Simulation summary

Task: estimate the r2SCAN result for tetragonal Hf₅NbSi₄ (No. 83).
Answer: absorptive part of the interband relative permittivity at 3 eV 14 and absorptive part of the interband relative permittivity at 5 eV 11

Task: estimate the r2SCAN result for tetragonal Ti₂Mo₂Rh (No. 139).
Answer: absorptive part of the interband relative permittivity at 3 eV 22 and absorptive part of the interband relative permittivity at 5 eV 14

Q: What does r2SCAN give for tetragonal Ti₈Cu₃Ag (No. 123)?
A: The absorptive part of the interband relative permittivity at 0.5 eV is 58, the absorptive part of the interband relative permittivity at 0.75 eV is 47, the absorptive part of the interband relative permittivity at 1 eV is 34, the absorptive part of the interband relative permittivity at 1.25 eV is 36, the absorptive part of the interband relative permittivity at 1.5 eV is 31 and the absorptive part of the interband relative permittivity at 2 eV is 29.

Q: What does r2SCAN give for alpha-Ti₂Be₁₇?
A: The absorptive part of the interband relative permittivity at 3 eV is 13 and the absorptive part of the interband relative permittivity at 5 eV is 10.

Q: What does r2SCAN+rVV10 give for orthorhombic RbYAuTe₃ (No. 63)?
A: The absorptive part of the interband relative permittivity at 3 eV is 5.1 and the absorptive part of the interband relative permittivity at 5 eV is 5.8.

Q: What does r2SCAN give for tetragonal Y₂Ir₄CuSi₃ (No. 115)?
A: The absorptive part of the interband relative permittivity at 3 eV is 14 and the absorptive part of the interband relative permittivity at 5 eV is 7.8.

Task: estimate the r2SCAN result for tetragonal Rh₂CrGa (No. 123).
Answer: absorptive part of the interband relative permittivity at 0.5 eV 56, absorptive part of the interband relative permittivity at 0.75 eV 39, absorptive part of the interband relative permittivity at 1 eV 39, absorptive part of the interband relative permittivity at 1.25 eV 37, absorptive part of the interband relative permittivity at 1.5 eV 25 and absorptive part of the interband relative permittivity at 2 eV 21

Task: estimate the r2SCAN result for hexagonal NbAu₂ (No. 191).
Answer: absorptive part of the interband relative permittivity at 3 eV 13 and absorptive part of the interband relative permittivity at 5 eV 13

Task: estimate the r2SCAN result for monoclinic Y₆S₅ (No. 12).
Answer: absorptive part of the interband relative permittivity at 0.5 eV 75, absorptive part of the interband relative permittivity at 0.75 eV 51, absorptive part of the interband relative permittivity at 1 eV 42, absorptive part of the interband relative permittivity at 1.25 eV 29, absorptive part of the interband relative permittivity at 1.5 eV 20 and absorptive part of the interband relative permittivity at 2 eV 8.4

Task: estimate the r2SCAN result for Ta4CuP (P4/mcc).
Answer: absorptive part of the interband relative permittivity at 0.5 eV 65, absorptive part of the interband relative permittivity at 0.75 eV 36, absorptive part of the interband relative permittivity at 1 eV 32, absorptive part of the interband relative permittivity at 1.25 eV 28, absorptive part of the interband relative permittivity at 1.5 eV 29 and absorptive part of the interband relative permittivity at 2 eV 27

Q: What does r2SCAN+rVV10 give for monoclinic SrCaSb₂As₂ (No. 6)?
A: The absorptive part of the interband relative permittivity at 3 eV is 7.7 and the absorptive part of the interband relative permittivity at 5 eV is 8.4.

Q: What does r2SCAN give for cubic CaLa₃N₄ (No. 221)?
A: The absorptive part of the interband relative permittivity at 0.5 eV is 2.6, the absorptive part of the interband relative permittivity at 0.75 eV is 1.2, the absorptive part of the interband relative permittivity at 1 eV is 1.6, the absorptive part of the interband relative permittivity at 1.25 eV is 1.7, the absorptive part of the interband relative permittivity at 1.5 eV is 2.6 and the absorptive part of the interband relative permittivity at 2 eV is 3.7.

Task: estimate the r2SCAN result for tetragonal Rh₅Ir₂Pt (No. 139).
Answer: absorptive part of the interband relative permittivity at 0.5 eV 235, absorptive part of the interband relative permittivity at 0.75 eV 89, absorptive part of the interband relative permittivity at 1 eV 59, absorptive part of the interband relative permittivity at 1.25 eV 49, absorptive part of the interband relative permittivity at 1.5 eV 44 and absorptive part of the interband relative permittivity at 2 eV 32

Q: What does r2SCAN give for hexagonal Ta₂MnFe₃ (No. 194)?
A: The absorptive part of the interband relative permittivity at 3 eV is 17 and the absorptive part of the interband relative permittivity at 5 eV is 11.

Task: estimate the r2SCAN+rVV10 result for tetragonal VSiTe (No. 129).
Answer: absorptive part of the interband relative permittivity at 3 eV 13 and absorptive part of the interband relative permittivity at 5 eV 12

Q: What does r2SCAN give for tetragonal Cu₄As (No. 87)?
A: The absorptive part of the interband relative permittivity at 0.5 eV is 35, the absorptive part of the interband relative permittivity at 0.75 eV is 60, the absorptive part of the interband relative permittivity at 1 eV is 38, the absorptive part of the interband relative permittivity at 1.25 eV is 31, the absorptive part of the interband relative permittivity at 1.5 eV is 29 and the absorptive part of the interband relative permittivity at 2 eV is 20.

Task: estimate the r2SCAN+rVV10 result for trigonal La₃As₂Te (No. 164).
Answer: absorptive part of the interband relative permittivity at 3 eV 8.0 and absorptive part of the interband relative permittivity at 5 eV 8.3

Q: What does r2SCAN give for monoclinic Ag₅ZnGa₆ (No. 12)?
A: The absorptive part of the interband relative permittivity at 3 eV is 7.6 and the absorptive part of the interband relative permittivity at 5 eV is 3.8.

Task: estimate the r2SCAN result for tetragonal CaMg₂Cu (No. 129).
Answer: absorptive part of the interband relative permittivity at 0.5 eV 100, absorptive part of the interband relative permittivity at 0.75 eV 47, absorptive part of the interband relative permittivity at 1 eV 31, absorptive part of the interband relative permittivity at 1.25 eV 25, absorptive part of the interband relative permittivity at 1.5 eV 15 and absorptive part of the interband relative permittivity at 2 eV 9.0

Q: What does r2SCAN give for Ni5Pd (Cmmm)?
A: The absorptive part of the interband relative permittivity at 3 eV is 10 and the absorptive part of the interband relative permittivity at 5 eV is 4.7.

Q: What does r2SCAN give for tetragonal MnFeAl (No. 129)?
A: The absorptive part of the interband relative permittivity at 0.5 eV is 76, the absorptive part of the interband relative permittivity at 0.75 eV is 53, the absorptive part of the interband relative permittivity at 1 eV is 39, the absorptive part of the interband relative permittivity at 1.25 eV is 29, the absorptive part of the interband relative permittivity at 1.5 eV is 23 and the absorptive part of the interband relative permittivity at 2 eV is 19.

Task: estimate the r2SCAN result for orthorhombic Sc₂IrPtAl₄ (No. 38).
Answer: absorptive part of the interband relative permittivity at 3 eV 12 and absorptive part of the interband relative permittivity at 5 eV 8.9

Task: estimate the r2SCAN result for Y3IrIn3Si2 (P-62m).
Answer: absorptive part of the interband relative permittivity at 0.5 eV 15, absorptive part of the interband relative permittivity at 0.75 eV 4.9, absorptive part of the interband relative permittivity at 1 eV 7.9, absorptive part of the interband relative permittivity at 1.25 eV 16, absorptive part of the interband relative permittivity at 1.5 eV 17 and absorptive part of the interband relative permittivity at 2 eV 21

Task: estimate the r2SCAN+rVV10 result for orthorhombic Sr₄Bi₂N (No. 65).
Answer: absorptive part of the interband relative permittivity at 0.5 eV 11, absorptive part of the interband relative permittivity at 0.75 eV 11, absorptive part of the interband relative permittivity at 1 eV 4.6, absorptive part of the interband relative permittivity at 1.25 eV 3.6, absorptive part of the interband relative permittivity at 1.5 eV 4.1 and absorptive part of the interband relative permittivity at 2 eV 2.8

Task: estimate the r2SCAN result for hexagonal SrIrGe (No. 194).
Answer: absorptive part of the interband relative permittivity at 3 eV 8.4 and absorptive part of the interband relative permittivity at 5 eV 4.3

Q: What does r2SCAN give for cubic NiRh₂Te₄ (No. 227)?
A: The absorptive part of the interband relative permittivity at 0.5 eV is 83, the absorptive part of the interband relative permittivity at 0.75 eV is 54, the absorptive part of the interband relative permittivity at 1 eV is 17, the absorptive part of the interband relative permittivity at 1.25 eV is 22, the absorptive part of the interband relative permittivity at 1.5 eV is 22 and the absorptive part of the interband relative permittivity at 2 eV is 21.

Q: What does r2SCAN give for monoclinic Ca₃AuGe₃ (No. 12)?
A: The absorptive part of the interband relative permittivity at 3 eV is 15 and the absorptive part of the interband relative permittivity at 5 eV is 6.4.

Task: estimate the r2SCAN result for monoclinic MgAg₄Au (No. 12).
Answer: absorptive part of the interband relative permittivity at 3 eV 3.5 and absorptive part of the interband relative permittivity at 5 eV 3.8

Task: estimate the r2SCAN result for tetragonal zinc germanium arsenide (No. 115).
Answer: absorptive part of the interband relative permittivity at 0.5 eV 3.4, absorptive part of the interband relative permittivity at 0.75 eV 4.0, absorptive part of the interband relative permittivity at 1 eV 4.8, absorptive part of the interband relative permittivity at 1.25 eV 7.1, absorptive part of the interband relative permittivity at 1.5 eV 7.0 and absorptive part of the interband relative permittivity at 2 eV 6.4

Q: What does r2SCAN+rVV10 give for orthorhombic Sc₄Bi₃Se (No. 65)?
A: The absorptive part of the interband relative permittivity at 0.5 eV is 7.4, the absorptive part of the interband relative permittivity at 0.75 eV is 9.6, the absorptive part of the interband relative permittivity at 1 eV is 11, the absorptive part of the interband relative permittivity at 1.25 eV is 12, the absorptive part of the interband relative permittivity at 1.5 eV is 13 and the absorptive part of the interband relative permittivity at 2 eV is 13.

Task: estimate the r2SCAN result for orthorhombic TiNbAs (No. 62).
Answer: absorptive part of the interband relative permittivity at 0.5 eV 63, absorptive part of the interband relative permittivity at 0.75 eV 44, absorptive part of the interband relative permittivity at 1 eV 35, absorptive part of the interband relative permittivity at 1.25 eV 28, absorptive part of the interband relative permittivity at 1.5 eV 29 and absorptive part of the interband relative permittivity at 2 eV 25

Q: What does r2SCAN give for orthorhombic CeFe₃B₂ (No. 65)?
A: The absorptive part of the interband relative permittivity at 0.5 eV is 52, the absorptive part of the interband relative permittivity at 0.75 eV is 43, the absorptive part of the interband relative permittivity at 1 eV is 36, the absorptive part of the interband relative permittivity at 1.25 eV is 38, the absorptive part of the interband relative permittivity at 1.5 eV is 32 and the absorptive part of the interband relative permittivity at 2 eV is 23.